According to HSE06 hybrid DFT, substitutional Sn on the Zn site in a-InGaZnO4 (avg. over sites) (remark: this method failed its lab check; a learned potential made the glass; often metastable) has a transition level (+2/0) above Ev of 2.71 eV and a transition level (+2/0) below Ec of -0.04 eV.